Calculated properties

At the DFT (PBEsol) level, a neutral Mo vacancy (next to 8 Mo) in TiNb2Mo3 (Cmm2) (24-atom cell) shows an electronic DOS in a window of about ±0.4 eV centered on the Fermi energy of 1.079 states/eV per atom.